Simulation summary

With HSE06, we obtain for Cr3Ir [Pm-3n] a Cr spin moment of 3.10 μ_B.

With vdW-DF2, we obtain for samarium orthochromite [Pnma] (remark: 4f moments left out) a Cr spin moment of 2.31 μ_B.

Calculations on spinel cadmium selenochromite with RPBE yield a Cr spin moment of 2.93 μ_B.